Within r2SCAN+rVV10, Ru2Si (010) [Pnma]/GeS (001) [Pnma] (remark: this method failed a lab check: work of separation) is found to have a W_sep of 1.81 J/m^2. Within r2SCAN + SOC, Co2C (Pnnm) is found to have a Co orbital moment for magnetization along the b axis of 0.025 Bohr magnetons. Within DFT (r2SCAN), brannerite-type ZnV2O6 (C2/m) is found to have an E_f of -2.33 eV per atom. ZrIr3B2 (P6/mmm) was studied in DFT (r2SCAN), where its ε″ (interband, 0.5 eV) equals 53, its ε″ (interband, 0.75 eV) equals 29, its ε″ (interband, 1 eV) equals 19, its ε″ (interband, 1.25 eV) equals 24, its ε″ (interband, 1.5 eV) equals 17 and its ε″ (interband, 2 eV) equals 19. GdPaTe4 (Imm2) was studied in r2SCAN+rVV10, where its DOS at EF equals 0.22 per eV per atom. Pd2CuIn3 (P4/mmm) was studied in DFT (r2SCAN), where its plasma frequency equals 6.71 eV, its rms band velocity at the Fermi level equals 10.0 ×10⁵ m/s, its interconnect figure of merit ρλ equals 11.7 ×10⁻¹⁶ Ω m², its smallest intraband plasma frequency equals 5.59 eV, its highest plasma frequency ωp in any direction equals 7.20 eV and its ρλ product along the best axis equals 10.5 ×10⁻¹⁶ Ω m². Within r2SCAN + SOC, NiRhIrPt (P4mm) is found to have an orbital moment of Rh for c-axis magnetisation of 0.002 Bohr magnetons. Within r2SCAN shifted to the HSE06 gap, Bi2MnGeS6 (R3) is found to have an index of refraction at 589 nm for light polarized perpendicular to the c-axis of 3.04 and an index of refraction for c-polarized light (589 nm) of 2.97. Within r2SCAN with HSE06 band edges, F_S in Mg2HgCdS4 (I-42m) (growth conditions most conducive to defect formation) (remark: further charges may be stable) is found to have a formation energy in the +1 charge state with the Fermi level at the valence band maximum of -0.24 eV and a formation energy in the -1 charge state with the Fermi level at the valence band maximum of 3.59 eV. the 2D heterostructure GaS/WSeTe was studied in r2SCAN+rVV10 with HSE06 band edges (remark: this method failed a lab check: barrier for holes), where its barrier height for holes going from the bottom layer to the top layer equals 2.155 eV. Ba6P2NS (P21/c) was studied in r2SCAN+rVV10, where its magnetization M equals 0.10 μB/atom. Within r2SCAN+rVV10, CdUO2(TeO3)2 (C2/m) is found to have a Te 5s electron count per atom (filled states) of 1.4, a mean energy of the filled tellurium 5s states measured from the valence band edge of -7.95 eV, a Te 5p electron count per atom (filled states) of 1.9, a mean energy of the filled tellurium 5p states measured from the valence band edge of -4.01 eV, an O 2p electron count per atom (filled states) of 4.8 and a mean energy of the filled oxygen 2p states measured from the valence band edge of -2.59 eV.